Simulation summary

Formula  Symmetry  System  Functional  Result
ordered MgS0.5Se0.5  R-3m, rhombohedral  -  DFT-PBEsol  entropy at 298.15 K 58.12 J/(mol K)
Sc2Rh4ZnGa  P4/mmm  -  PBEsol+DMFT  γ 6.120 mJ/(mol K²)
Co4B3  C2/c  -  DFT-r2SCAN  E above hull 76 meV/atom; energy of cohesion 5.52 eV/atom; electronic DOS g(E_F) 0.23 per eV per atom; bare Sommerfeld coefficient 3.78 mJ/(mol K²); crystal density 7.72 g/cm³
MgCu2Al  P63/mmc, hexagonal  -  DFT-r2SCAN  E above hull 46 meV/atom; energy of cohesion 3.47 eV/atom; electronic DOS g(E_F) 0.25 per eV per atom; bare Sommerfeld coefficient 2.36 mJ/(mol K²); crystal density 5.03 g/cm³
Ba3La(BO3)3  R-3, rhombohedral  -  r2SCAN, harmonic  r2SCAN ratio of the top to the bottom of the first phonon gap (1 if gapless) 1.03; r2SCAN zero-point vibrational energy 80.5 meV/atom; entropy of lattice vibrations at 298 K at the r2SCAN level 370 J/(mol K)
MgTiRuIr  F-43m  -2% biaxial strain in the (111) plane  PBEsol+DMFT  γ 6.980 mJ/(mol K²)
Mo5S2Se4Te4  P3m1  -  PBEsol+DMFT  γ 12.29 mJ/(mol K²)
Nb5Rh4Ir  P4/mmm  -  DFT-r2SCAN  E above hull 37 meV/atom; energy of cohesion 6.59 eV/atom; electronic DOS g(E_F) 0.80 per eV per atom; bare Sommerfeld coefficient 18.7 mJ/(mol K²); crystal density 11.32 g/cm³; energy of formation including the spin-orbit interaction -0.479 eV/atom